Simulation summary

Task: estimate the DFT-r2SCAN result for Rh2InSn (I4/mmm).
Answer: 450 nm reflectance 50 %, 550 nm reflectance 50 %, 633 nm reflectance 48 % and 650 nm reflectance 48 %